DFT results

| Compound | Space group | Case | Method | Energy of the lowest unoccupied surface state below the CBM [eV] | Isotropic surface stress f (tensile positive) [N/m] |
|---|---|---|---|---|---|
| Mg3ZnO4 | R-3m | (01-15) surface, ending in half a plane of Zn over O | DFT-r2SCAN | 1.21 | 1.4 |
| BiIn3S6 (10-1) surface | P21/m | top layer S, then In and S | r2SCAN+rVV10 | 0.36 | 0.6 |